Simulation summary

According to r2SCAN meta-GGA, Rb2Bi2O5 in P1 (remark: doubtful: a reported test of magnetic order or of stability may not show what is said of it) has a unit cell volume (Z = 1) of 187.3 Å³.
According to r2SCAN meta-GGA, LiPb in Pmmn has a unit cell volume (Z = 2) of 95.04 Å³.
According to PET-MAD-S 1.6+D3(BJ) (machine-learned potential), Rb2Pb2S3 in C2/m has a unit cell volume (14 atoms) of 447.6 Å³ and a volume per atom of 31.97 Å³.
At the CHGNet 0.3.0 (machine-learned potential) level, Pt2Pd2GeSi3 in Pm shows a unit cell volume (8 atoms) of 125.8 Å³.
According to DFT (PBE), 14H-SiC in P3m1 has a unit cell volume (Z = 14) of 293.6 Å³ and a volume per atom of 10.49 Å³.
At the HSE06 hybrid DFT level, Y2Zn2Al4SiGe in Amm2 shows a unit cell volume of 368.6 Å³ and a number of atoms in the cell of 20.
At the DFT (PBE) level, Li3Ag in Fm-3m shows a unit cell volume (16 atoms) of 271.0 Å³.
At the DFT-LDA level, Sr3ZrHfTiO9 in Amm2 shows a unit cell volume (Z = 2) of 388.2 Å³ and a volume per atom of 12.94 Å³.
At the PET-OMat-S (machine-learned potential) level, In4AsSb3 in Amm2 shows a unit cell volume (16 atoms) of 556.7 Å³.
At the DFT (PBEsol) level, aluminium antimonide in P4_2/mnm shows a unit cell volume (8 atoms) of 245.6 Å³.
According to rev-vdW-DF2, YPS in Pnma has a unit cell volume (Z = 4) of 233.8 Å³.
According to r2SCAN+rVV10, Zn2SnSe4 in I-4 has a unit cell volume (Z = 2) of 350.8 Å³.
According to EAM (force field), PtCuAl2 in P2/m (remark: doubtful: it relaxed to a cell whose proportions differ from the given one's by over 8%) has a unit cell volume (Z = 1) of 57.32 Å³ and a volume per atom of 14.33 Å³.
At the r2SCAN+U level, Y2Mn2O5 in Pnnm shows a unit cell volume of 246.6 Å³ and a number of atoms in the cell of 18.
At the SevenNet-l3i5 (machine-learned potential) level, yellow-phase caesium lead iodide shows a unit cell volume (Z = 4) of 971.8 Å³ and a volume per atom of 48.59 Å³.
At the rVV10 level, Pb2Sc2STe4 in R3m shows a unit cell volume (hexagonal axes) of 859.0 Å³ and a number of formula units Z of 3.
At the r2SCAN+rVV10 level, Rb2HfO3 in Cmcm shows a unit cell volume of 454.3 Å³ and a number of atoms in the cell of 24.
According to HSE06 hybrid DFT, KOsF6 in R-3 has a unit cell volume (hexagonal axes, Z = 3) of 387.8 Å³.
According to r2SCAN meta-GGA, HgCo2S4 in Fd-3m has a unit cell volume of 956.5 Å³ and a number of atoms in the cell of 56.
At the SevenNet-0 (machine-learned potential) level, BeCd3Se2Te2 in P3m1 shows a unit cell volume of 235.5 Å³ and a number of atoms in the cell of 8.
At the r2SCAN+U level, SrV11As8O35 in P4 shows a unit cell volume (Z = 1) of 756.2 Å³ and a volume per atom of 13.75 Å³.
At the DFT (PBEsol) level, RhIn3 in P6_3/mmc shows a unit cell volume (8 atoms) of 161.8 Å³.
According to Hartree-Fock, chalcopyrite zinc germanium diarsenide in I-42d has a unit cell volume of 385.2 Å³, a number of atoms in the cell of 16 and a volume per atom of 24.07 Å³.
At the r2SCAN meta-GGA level, RbMgGaF6 in Imma shows a unit cell volume of 525.6 Å³ and a number of formula units Z of 4.